Crystal, Space group, Theory, Result
rhombohedral BHS, "R-3, No. 148", DFT-r2SCAN, "unit cell volume (hexagonal axes, 54 atoms) 596.7 Å³; volume per atom 11.05 Å³"
L12 Pt3Zr, -, DFT-PBEsol, unit cell volume (Z = 1) 63.84 Å³
cubic Al4CuCdO8, "F-43m, No. 216", MACE-MPA-0 (machine-learned potential), unit cell volume 578.6 Å³; number of atoms in the cell 56
wurtzite CdSe, "P6_3mc, No. 186", SevenNet-0+D3(BJ) (machine-learned potential), unit cell volume (4 atoms) 115.2 Å³